DFT results

Crystal	Space group	Theory	Remark	Energy of mixing from PdN2 and PdAs2 in the Pa-3 structure [meV/atom]
PdAsN	P213	hybrid DFT (HSE06)	doubtful: it includes the strain energy of another functional's geometry	153.9